First-principles data

| crystal | symmetry | theory | cell volume V (18 atoms) [Å³] | volume per atom [Å³] |
|---|---|---|---|---|
| Ca3Cu4Si2 | C2/m | PET-OMat-S (machine-learned potential) | 352.4 | 19.58 |